We ran r2SCAN on ZrTa2N4 (C2/m) and found that its net moment is 0.00 μB/formula unit.

When WMo3N6 (Cm) is calculated with r2SCAN, the total spin moment per formula unit is 0.00 μB.

When Cu3PdO3 (P4_122) is calculated with r²SCAN+U+rVV10, the net magnetic moment is 0.00 μB/formula unit.

When LuNiAg (Cmcm) is calculated with r2SCAN, the net magnetic moment is 0.00 μB per formula unit.

We ran r2SCAN on Mn2Fe3Ge (I4_1/amd) and found that its total spin moment is 14.38 μB/formula unit.

We ran r²SCAN+rVV10 on ScGe3Te6 (P-1) and found that its net magnetic moment is 0.00 μB per formula unit.

We ran r²SCAN+rVV10 on Cu3VTe2S2 (Cmm2) and found that its total spin moment is 0.00 μB per formula unit.

When Ir5Bi (P2_1/m) is calculated with r2SCAN, the total magnetic moment is 0.00 μB per formula unit.

When Sc6Mg3O (R-3m) is calculated with r2SCAN (remark: the magnetic order is undecided), the total magnetic moment is 4.44 μB per formula unit.

We ran PBEsol on GdNiIn4Ge2 (R-3m) (remark: another spin order may be lower) and found that its magnetic moment is 6.92 μB/formula unit.

When K3FeO4 (Pnma) is calculated with r²SCANh, the net magnetic moment is 0.00 μB/formula unit.

We ran r²SCAN+U on Mg3ZnV8O16 (C2) and found that its total magnetic moment is 0.00 μB per formula unit.

We ran LDA+SOC on RuFe2ZnC (P4/mmm) (remark: other calculations of this phase find no net moment) and found that its magnetic moment is 3.46 μB/formula unit.

We ran PBE on Hf2VW3 (R-3m) and found that its magnetic moment is 0.00 μB/formula unit.

We ran LDA on Heusler MnNi2Sb (Fm-3m) and found that its total magnetic moment is 3.92 μB/formula unit.

When GdAgGe (P-62m) is calculated with LDA (remark: in its own antiferromagnetic order), the total magnetic moment per formula unit is 0.00 μB.

We ran r2SCAN on LiCuAl6 (Fm-3m) and found that its net moment is 0.00 μB/formula unit.

We ran r2SCAN on Ca3Ga2As2S2 (R-3m) and found that its net moment per formula unit is 0.00 μB.

We ran r2SCAN on UNiGe (Pnma) and found that its net magnetisation per formula unit is 0.00 μB.

When AgAlI3Br (Pnma) is calculated with r²SCAN+rVV10, the magnetic moment is 0.00 μB per formula unit.

When NaLi7Zn4Ge4Se8S8 (P1) is calculated with r²SCAN+rVV10, the net magnetic moment is 0.00 μB/formula unit.

We ran r²SCAN+U on FeTi5Sn2O16 (C2/m) and found that its net moment is 0.00 μB/formula unit.

We ran PBE on AgBiO3 (R-3) and found that its total magnetic moment is 0.00 μB per formula unit.

We ran r²SCAN+rVV10 on La4Te3 (I-43d) and found that its magnetic moment is 0.00 μB/formula unit.

When Rb2PaSi3O9 (P6_3/m) is calculated with r2SCAN, the total magnetic moment is 0.00 μB per formula unit.

We ran r²SCAN+U on monoclinic NaNiO2 and found that its net magnetic moment is 0.00 μB/formula unit.

We ran PBE on Cs2PtSb2 (Cmmm) and found that its net magnetisation per formula unit is 0.56 μB.

When MgTi2Te4 (Fd-3m) is calculated with r²SCAN+rVV10, the net moment is 2.00 μB/formula unit.

When Ba2CdWO6 (C2/m) is calculated with HSE06, the net magnetic moment is 0.00 μB/formula unit.

When NaMnCrTe2 (I-4m2) is calculated with r²SCAN+rVV10, the net moment per formula unit is 0.00 μB.

When MnCoP2 (P2_1/m) is calculated with r2SCAN, the total spin moment is 0.00 μB per formula unit.

When Cs2CuPuI6 (C2/m) is calculated with r²SCAN+rVV10, the net moment is 0.00 μB/formula unit.